Simulation summary

Ag$_4$LaCa$_2$Sr (#166) was studied in r2SCAN, where its interband part of Im ε(ω) at a photon energy of 0.5 eV equals 89, its interband part of Im ε(ω) at a photon energy of 0.75 eV equals 32, its interband part of Im ε(ω) at a photon energy of 1 eV equals 14, its interband part of Im ε(ω) at a photon energy of 1.25 eV equals 6.4, its interband part of Im ε(ω) at a photon energy of 1.5 eV equals 4.1 and its interband part of Im ε(ω) at a photon energy of 2 eV equals 9.7.